{"formula": "monoclinic Cr3Se4", "xc": "DFT (r2SCAN)", "unit cell volume (Z = 2) [Å³]": 280.1, "volume per atom [Å³]": 20.01}
{"formula": "Zr2B2C", "sg": "R-3m", "xc": "DFT (r2SCAN)", "unit cell volume (hexagonal axes) [Å³]": 171.3, "number of atoms in the cell": 15}
{"formula": "La2FeIr4Ga3", "sg": "P-4m2", "xc": "DFT (r2SCAN)", "remark": "not the ground state", "unit cell volume [Å³]": 187.5, "number of atoms in the cell": 10, "volume per atom [Å³]": 18.75}
{"formula": "geikielite (magnesium titanate)", "sg": "R-3", "xc": "DFT (r2SCAN)", "unit cell volume (hexagonal axes, Z = 6) [Å³]": 306.8}
{"formula": "monoclinic In5P4Sb", "sg": "Cm", "xc": "hybrid DFT (HSE06)", "unit cell volume (20 atoms) [Å³]": 546.7}
{"formula": "tetragonal MgGaAlS4", "sg": "P4122", "xc": "HSEsol", "unit cell volume [Å³]": 512.4, "number of atoms in the cell": 28, "volume per atom [Å³]": 18.30}
{"formula": "irarsite (IrAsS)", "sg": "P213", "xc": "DFT (r2SCAN)", "unit cell volume [Å³]": 196.2, "number of formula units Z": 4}
{"formula": "trigonal CdHgSSe", "sg": "P3m1", "xc": "DFT (r2SCAN)", "unit cell volume [Å³]": 110.2, "number of formula units Z": 1}
{"formula": "rhombohedral La5Ti4RuO18", "sg": "R3", "xc": "r2SCANh", "unit cell volume (hexagonal axes, 84 atoms) [Å³]": 1040, "volume per atom [Å³]": 12.38}
{"formula": "4H-silver", "xc": "CHGNet 0.3.0 (machine-learned potential)", "unit cell volume (4 atoms) [Å³]": 71.94}
{"formula": "tetragonal HfZrN2", "sg": "P4/mmm", "xc": "RPBE", "unit cell volume (4 atoms) [Å³]": 48.39}
{"formula": "CoIr2Si2", "sg": "P-3m1", "xc": "r2SCAN+rVV10", "unit cell volume (Z = 1) [Å³]": 65.36}
{"formula": "Tl3Ac2PuSe6", "sg": "C2/m", "xc": "r2SCAN+rVV10", "unit cell volume [Å³]": 780.0, "number of atoms in the cell": 24}
{"formula": "TaNb9", "sg": "P4/mmm", "xc": "r2SCAN+D3(BJ)", "unit cell volume [Å³]": 176.8, "number of formula units Z": 1, "volume per atom [Å³]": 17.68}
{"formula": "tetragonal TiVFe2Ru4", "sg": "P4/mmm", "xc": "DFT (r2SCAN)", "unit cell volume (8 atoms) [Å³]": 108.3}
{"formula": "ScSbV2O8", "sg": "P2", "xc": "PET-MAD-S 1.6 (machine-learned potential)", "unit cell volume (12 atoms) [Å³]": 228.7, "volume per atom [Å³]": 19.06}